DFT results

r2SCAN gives chalcopyrite cadmium silicon diarsenide a mean Bader charge (Cd) of 0.58 e, a mean Bader charge (Si) of 1.33 e and a mean Bader charge (As) of -0.96 e.

r2SCAN gives In7Te in Fm-3m a mean Bader charge (In) of 0.11 e and a mean Bader charge (Te) of -0.75 e.

r2SCAN predicts that PdCu6Zn2 in Immm, No. 71 has a mean Bader charge (Pd) of -0.37 e, a mean Bader charge (Cu) of -0.01 e and a mean Bader charge (Zn) of 0.21 e.

r²SCAN+rVV10 predicts that C14H9ClN2O2 in P21 has a mean Bader charge (C) of 0.20 e, a mean Bader charge (H) of 0.14 e, a mean Bader charge (O) of -1.00 e, a mean Bader charge (N) of -0.93 e and a mean Bader charge (Cl) of -0.24 e.

r2SCAN predicts that YSiO2N in Cmcm has a mean Bader charge (Y) of 2.27 e, a mean Bader charge (Si) of 3.26 e, a mean Bader charge (O) of -1.61 e and a mean Bader charge (N) of -2.31 e.

r²SCAN+rVV10 gives Cu2InTe3 in Imm2, No. 44 a mean Bader charge (Cu) of 0.22 e, a mean Bader charge (In) of 0.77 e and a mean Bader charge (Te) of -0.40 e.

r2SCAN predicts that Zr5CuSn3 in P63/mcm, No. 193 has a mean Bader charge (Zr) of 1.19 e, a mean Bader charge (Cu) of -1.18 e and a mean Bader charge (Sn) of -1.59 e.

r2SCAN predicts that ScTa2Co9 in R-3m, No. 166 has a mean Bader charge (Sc) of 1.61 e, a mean Bader charge (Ta) of 0.96 e and a mean Bader charge (Co) of -0.39 e.

r2SCAN predicts that TlErF4 in Cmcm has a mean Bader charge (Tl) of 0.90 e, a mean Bader charge (Er) of 2.37 e and a mean Bader charge (F) of -0.82 e.

r2SCAN predicts that ZrTa4Mn5 in P4/mmm, No. 123 has a mean Bader charge (Zr) of 1.16 e, a mean Bader charge (Ta) of 0.72 e and a mean Bader charge (Mn) of -0.81 e.

r2SCAN gives Ba3WO5I2 in Cmcm, No. 63 a mean Bader charge (Ba) of 1.58 e, a mean Bader charge (W) of 2.97 e, a mean Bader charge (O) of -1.24 e and a mean Bader charge (I) of -0.76 e.

r²SCAN+rVV10 gives Cs4CdP2 in R-3m, No. 166 a mean Bader charge (Cs) of 0.70 e, a mean Bader charge (Cd) of 0.04 e and a mean Bader charge (P) of -1.42 e.

r2SCAN predicts that HfNbZn in Amm2, No. 38 has a mean Bader charge (Hf) of 0.96 e, a mean Bader charge (Nb) of -0.05 e and a mean Bader charge (Zn) of -0.91 e.

r²SCAN+rVV10 predicts that ZrOF2 (zirconium oxydifluoride) in Pca21, No. 29 has a mean Bader charge (Zr) of 2.80 e, a mean Bader charge (O) of -1.32 e and a mean Bader charge (F) of -0.74 e.

r2SCAN gives Ca2Pd3CuGe4 in P-4m2, No. 115 a mean Bader charge (Ca) of 1.44 e, a mean Bader charge (Pd) of -0.81 e, a mean Bader charge (Cu) of -0.13 e and a mean Bader charge (Ge) of -0.08 e.

r2SCAN gives Th4Si3S in I4/mmm a mean Bader charge (Th) of 1.76 e, a mean Bader charge (Si) of -1.84 e and a mean Bader charge (S) of -1.50 e.

r2SCAN gives Ba2Pt4In3 in Cmce, No. 64 a mean Bader charge (Ba) of 1.24 e, a mean Bader charge (Pt) of -1.03 e and a mean Bader charge (In) of 0.55 e.

r2SCAN predicts that Y2Cu4Ge3Si in P-4m2 has a mean Bader charge (Y) of 1.73 e, a mean Bader charge (Cu) of -0.36 e, a mean Bader charge (Ge) of -0.59 e and a mean Bader charge (Si) of -0.25 e.

r2SCAN predicts that FePt2Zn in I4/mmm, No. 139 has a mean Bader charge (Fe) of 0.90 e, a mean Bader charge (Pt) of -0.75 e and a mean Bader charge (Zn) of 0.60 e.

r2SCAN predicts that Ni3Zn5 in Cmmm, No. 65 has a mean Bader charge (Ni) of -0.26 e and a mean Bader charge (Zn) of 0.16 e.

r²SCAN+rVV10 predicts that C25H25BrO5 in P1, No. 1 has a mean Bader charge (C) of 0.19 e, a mean Bader charge (H) of 0.06 e, a mean Bader charge (O) of -1.19 e and a mean Bader charge (Br) of -0.10 e.

r²SCAN+U predicts that Cu3Zn3(AsO4)4 in P21/c has a mean Bader charge (Cu) of 1.28 e, a mean Bader charge (Zn) of 1.44 e, a mean Bader charge (As) of 2.83 e and a mean Bader charge (O) of -1.22 e.

r²SCAN+rVV10 gives PbGaBrCl4 in C2/m, No. 12 a mean Bader charge (Pb) of 1.28 e, a mean Bader charge (Ga) of 1.66 e, a mean Bader charge (Br) of -0.54 e and a mean Bader charge (Cl) of -0.60 e.

r²SCAN+rVV10 predicts that Ce(H2PO2)3·H2O in P-1 has a mean Bader charge (Ce) of 2.33 e, a mean Bader charge (H) of -0.27 e, a mean Bader charge (P) of 3.44 e and a mean Bader charge (O) of -1.49 e.

r2SCAN gives Ca2RuPdN in P4/mmm, No. 123 a mean Bader charge (Ca) of 1.38 e, a mean Bader charge (Ru) of -0.14 e, a mean Bader charge (Pd) of -1.18 e and a mean Bader charge (N) of -1.44 e.

r2SCAN gives NaBa3RhO6 in R-3c, No. 167 a mean Bader charge (Na) of 0.86 e, a mean Bader charge (Ba) of 1.55 e, a mean Bader charge (Rh) of 1.72 e and a mean Bader charge (O) of -1.20 e.

r2SCAN gives Ca3UN4 in P2/c, No. 13 a mean Bader charge (Ca) of 1.46 e, a mean Bader charge (U) of 2.45 e and a mean Bader charge (N) of -1.70 e.

r²SCAN+rVV10 predicts that spinel Lu2MnSe4 has a mean Bader charge (Lu) of 1.92 e, a mean Bader charge (Mn) of 1.19 e and a mean Bader charge (Se) of -1.26 e.

r2SCAN predicts that ZrV2Ga4 in I4/mmm, No. 139 has a mean Bader charge (Zr) of 1.41 e, a mean Bader charge (V) of 0.70 e and a mean Bader charge (Ga) of -0.70 e.

r²SCAN+U predicts that GaV2O5 in C2/c, No. 15 has a mean Bader charge (Ga) of 2.00 e, a mean Bader charge (V) of 2.10 e and a mean Bader charge (O) of -1.24 e.

r2SCAN gives LaPdSi2 in Cmcm, No. 63 a mean Bader charge (La) of 1.53 e, a mean Bader charge (Pd) of -1.16 e and a mean Bader charge (Si) of -0.18 e.

r2SCAN predicts that Y3Ag3In8 in Immm has a mean Bader charge (Y) of 1.56 e, a mean Bader charge (Ag) of -0.44 e and a mean Bader charge (In) of -0.42 e.